Simulation summary

- Rb3GePSe7 (P-1), F_{Se} defect, site 2i at 0.46 0.08 0.28, in the growth that favours it most: r2SCAN+rVV10 with HSE06 band edges formation energy with Fermi level in mid gap 1.07 eV
- BiSb3Te6 (Cm), Bi_{Sb} defect, site 2a at 0.69 0 0.9, in the growth that favours it most: r2SCAN+rVV10 with HSE06 band edges formation energy with Fermi level in mid gap -0.02 eV
- BaAgScSe3 (P21/m), Se vacancy, site 2e at 0.73 0.25 0.95, in the growth that favours it most: r2SCAN+rVV10 with HSE06 band edges (remark: further charges may be stable) formation energy with Fermi level in mid gap 1.94 eV
- magnesium sulfide (R3m), Nd_{Mg} defect, site 3a at 0 0 0.22, in the growth that favours it most: r2SCAN with HSE06 band edges (remark: further charges may be stable) formation energy with Fermi level in mid gap 0.42 eV